Simulation summary

Cr3Si (111) (Pm-3n) on a ThN (111) (Fm-3m) substrate | r2SCAN+rVV10 | ideal work of separation: 4.12 J m⁻² | shortest nearest-neighbor distance across the interface: 2.86 Å | contact potential difference Φ(Cr3Si) − Φ(ThN): 0.91 eV
HfSe3 (001) (P21/m) on a SnO2 (100) (P42/mnm) substrate | r2SCAN+rVV10 | ideal work of separation: 0.264 J m⁻² | shortest nearest-neighbor distance across the interface: 3.13 Å | interface dipole potential step ΔV: -0.512 eV
Ca2SnO4 (101) (Pbam) on a ZrSe3 (001) (P21/m) substrate | r2SCAN+rVV10 | ideal work of separation: 0.36 J m⁻² | shortest nearest-neighbor distance across the interface: 2.95 Å | interface dipole potential step ΔV: 0.03 eV
KYS2 (10-14) (R-3m) on a RbTmS2 (10-14) (R-3m) substrate | r2SCAN+rVV10 | ideal work of separation: 1.06 J m⁻² | shortest nearest-neighbor distance across the interface: 2.74 Å | interface dipole potential step ΔV: 0.181 eV
CdTe (110) (F-43m) on an InGaP2 (112) (P-4m2) [zincblende (110)] substrate | r2SCAN+rVV10 | ideal work of separation: 0.503 J m⁻² | shortest nearest-neighbor distance across the interface: 2.49 Å | interface dipole potential step ΔV: -0.177 eV
Ag (111) (Fm-3m) on a MnS (100) (Fm-3m) substrate | r2SCAN+rVV10 (remark: this method failed a lab check: work of separation) | ideal work of separation: 0.884 J m⁻²
C2/m TaSb2(10-1) on Pnma Rb2ZnCl4(001) | r2SCAN+rVV10 (remark: this method failed a lab check: work of separation) | ideal work of separation: 0.22 J m⁻²
Hf2S (0001) (P63/mmc) on a Ni3C (01-12) (R-3c) substrate | r2SCAN+rVV10 | ideal work of separation: 5.09 J m⁻² | shortest nearest-neighbor distance across the interface: 2.39 Å | contact potential difference Φ(Hf2S) − Φ(Ni3C): -0.17 eV
Ni2Si (001) (Pnma) on a WN (0001) (P-6m2) substrate | r2SCAN+rVV10 | ideal work of separation: 5.53 J m⁻² | shortest nearest-neighbor distance across the interface: 2.43 Å | contact potential difference Φ(Ni2Si) − Φ(WN): -0.658 eV
SrO (100) (Fm-3m) on a Li3NbO4 (100) (I-43m) substrate | r2SCAN+rVV10 | ideal work of separation: 0.924 J m⁻² | shortest nearest-neighbor distance across the interface: 1.95 Å | interface dipole potential step ΔV: -1.71 eV
Hf5Ge3 (10-10) (P63/mcm) on a LaAlO3 (10-14) (R-3c) substrate | r2SCAN+rVV10 (remark: this method failed a lab check: work of separation) | ideal work of separation: 2.62 J m⁻²
TiTe2 (0001) (P-3m1) on a MgS (100) (Fm-3m) substrate | r2SCAN+rVV10 (remark: this method failed a lab check: work of separation) | ideal work of separation: 0.291 J m⁻²
Ca(001) on Ta2C(01−12) (anti-CdI2 structure) | r2SCAN+rVV10 | ideal work of separation: 1.99 J m⁻² | Wad (capped at 2γ_metal): 1.10 J m⁻² | angle of contact: 0 ° | interfacial spacing d: 2.05 Å
ZnO (10-10) (P63mc) on a BaCO3 (001) (Pnma) substrate, lattice match 4 | r2SCAN+rVV10 | ideal work of separation: 0.736 J m⁻² | shortest nearest-neighbor distance across the interface: 1.99 Å | interface dipole potential step ΔV: 2.31 eV
I41/a CaWO4(001) on Fm-3m LiBr(100) | r2SCAN+rVV10 | ideal work of separation: 0.752 J m⁻² | shortest nearest-neighbor distance across the interface: 1.95 Å | interface dipole potential step ΔV: 0.0901 eV
B-terminated aluminium diboride-structured NbB2 (0001) covered by Tl (0001) | r2SCAN+rVV10 | ideal work of separation: 1.47 J m⁻² | Wad (capped at 2γ_metal): 0.94 J m⁻² | angle of contact: 0 ° | interfacial spacing d: 2.56 Å